Simulation summary

compound	symmetry	theory	result
C15 LaPt2	Fd-3m	DFT (r2SCAN)	ħΩ_p 3.1 eV; rms Fermi velocity √⟨v_F²⟩ 0.50 ×10⁶ m/s; logarithmic average phonon frequency ω_log 9.3 meV; α²F(ω)/ω-weighted RMS phonon energy 11 meV; λ⟨(ħω)²⟩ 26 meV²; phonon energy at which the cumulative electron-phonon coupling λ(ω) reaches half its total 8.7 meV
orthorhombic Ta₃MnRu₄	Pmmm	DFT-PBEsol	spin-resolved plasma frequency ω_p (each spin) 2.5 eV; per-spin electronic density of states D(E_F) 0.28 per eV per atom; λ_ep in each spin channel 0.65; spin-resolved λ_tr (either spin channel) 0.71